DFT results

## CsAsSe$_3$ (P2$_1$, monoclinic)
r2SCAN+rVV10 results
unit-cell volume: 332.4 Å³
number of atoms in the cell: 10
volume per atom: 33.24 Å³

## SrPt(SO$_4$)$_2$ (C2/m, monoclinic)
r²SCAN results
conventional cell volume: 347.3 Å³
number of atoms in the cell: 24

## Al$_2$GeSiO$_7$ (Cm, monoclinic)
GGA-PBEsol results
unit cell volume (22 atoms): 231.1 Å³

## In2CS (R3m)
MACE-MPA-0 (machine-learned potential) results
unit cell volume (hexagonal axes, 12 atoms): 254.9 Å³

## ErZr$_3$Ru$_4$ (Im$\bar{3}$m, cubic)
r²SCAN results
cell volume V: 281.9 Å³
number of atoms in the cell: 16

## Cd2SnS3 (Immm)
SevenNet-l3i5 (machine-learned potential) results
unit cell volume: 264.7 Å³
number of atoms in the cell: 12

## CsCl-type TiFe
GGA-PBE results
volume of the conventional unit cell (Z = 1): 25.81 Å³
volume per atom: 12.90 Å³

## TcMnP$_2$ (Pmn2$_1$, orthorhombic)
r²SCAN results
volume of the unit cell: 106.1 Å³
number of atoms in the cell: 8